Calculated properties

With rigid-ion Morse (force field), we obtain for CaO₅Zn₄ in No. 12 a conventional cell volume (Z = 2) of 201.6 Å³. With r²SCAN, we obtain for CaCd₂O₄Rb₂ in No. 12 a unit-cell volume of 338.8 Å³ and a number of formula units Z of 2. Calculations on ScAlN2 in P3m1 with LDA yield a unit cell volume of 47.66 Å³, a number of atoms in the cell of 4 and a volume per atom of 11.91 Å³. Calculations on AlTa₂ in No. 139 with SOGGA yield a cell volume (6 atoms) of 101.8 Å³. With GGA-PBE, we obtain for InGaAs2N4 in P3m1 a cell volume V of 114.0 Å³, a number of formula units Z of 1 and a volume per atom of 14.25 Å³. Calculations on BrI₅K₂Th in No. 8 with r2SCAN+D3(BJ) yield a unit cell volume (Z = 2) of 850.8 Å³ and a volume per atom of 47.27 Å³. Calculations on AsCd₂I in No. 187 with PET-OMat-S (machine-learned potential) yield a unit cell volume (4 atoms) of 113.2 Å³. With GGA-PBEsol, we obtain for O₅TiW in No. 25 a cell volume V of 182.9 Å³, a number of atoms in the cell of 14 and a volume per atom of 13.06 Å³. With revPBE, we obtain for GeSnO4 in Cmmm a cell volume V (12 atoms) of 140.2 Å³. Calculations on SrIn2Cl8 in P2/c with r2SCAN+rVV10 yield a volume of the conventional unit cell (22 atoms) of 644.2 Å³. With HSE06, we obtain for GaGeHf in No. 74 a unit cell volume (12 atoms) of 213.4 Å³ and a volume per atom of 17.79 Å³. Calculations on Cu₂HgSSeSnTe₂ in No. 1 with r²SCAN yield a unit-cell volume of 211.5 Å³ and a number of atoms in the cell of 8. Calculations on Co₃TlZr₃ in No. 63 with GGA-PBEsol yield a cell volume V (Z = 4) of 463.7 Å³ and a volume per atom of 16.56 Å³. With GGA-PBEsol, we obtain for GaNiPdTi in No. 216 a volume of the unit cell (Z = 4) of 217.0 Å³. Calculations on RuOsTe4 in P21/c with r²SCAN yield a unit-cell volume of 267.0 Å³ and a number of formula units Z of 2. Calculations on I₂PY₂ in No. 166 with r2SCAN+rVV10 yield a volume of the unit cell (hexagonal axes) of 457.0 Å³ and a number of formula units Z of 3. Calculations on BiO₃Ru in No. 161 with SevenNet-l3i5 (machine-learned potential) yield a unit-cell volume (hexagonal axes, Z = 6) of 384.2 Å³. Calculations on InS₂Tl-III with PET-OMat-S (machine-learned potential) yield a unit cell volume of 198.3 Å³ and a number of atoms in the cell of 8. With r²SCAN, we obtain for Ir₆RhTi in No. 225 a conventional cell volume (32 atoms) of 454.1 Å³. Calculations on AlCd₂LiSe₄ in No. 121 with GGA-PBEsol yield a unit cell volume of 406.7 Å³ and a number of atoms in the cell of 16. With HSE06, we obtain for InZr₃ in No. 194 a cell volume (Z = 2) of 179.3 Å³ and a volume per atom of 22.41 Å³. Calculations on wurtzite AsIn with GGA-PBEsol yield a volume of the unit cell (Z = 2) of 112.2 Å³ and a volume per atom of 28.06 Å³. Calculations on Ga6NP5 in Pmm2 with PET-OMat-S (machine-learned potential) yield a conventional cell volume of 229.7 Å³ and a number of formula units Z of 1. Calculations on Co₂Cu₆NiPt₃ in No. 12 with r²SCAN yield a cell volume (24 atoms) of 303.1 Å³. With GGA-PBEsol, we obtain for Mo₅Ta₃ in No. 107 a unit cell volume (16 atoms) of 257.5 Å³. With r2SCAN+U, we obtain for LiNbO3-type NiO₃Pb a unit-cell volume (hexagonal axes, 30 atoms) of 355.2 Å³. With GGA-PBEsol, we obtain for ordered HgS₀.₂₅Se₀.₂₅Te₀.₅ in No. 38 a conventional cell volume (16 atoms) of 490.7 Å³. With r²SCAN, we obtain for NOZr₄ in No. 109 a cell volume V of 385.8 Å³, a number of formula units Z of 4 and a volume per atom of 16.07 Å³. Calculations on B1 SbU with MS0 yield a unit-cell volume (Z = 4) of 226.2 Å³. Calculations on Ba₂PbSrTe₄ in No. 10 with WC yield a volume of the unit cell of 304.5 Å³ and a number of formula units Z of 1. With r²SCAN, we obtain for N₂TiW in No. 156 a cell volume (Z = 3) of 119.8 Å³. With PET-OMat-S (machine-learned potential), we obtain for Al₄CoGd₂Ge₂ in No. 139 a unit cell volume of 339.7 Å³ and a number of atoms in the cell of 18.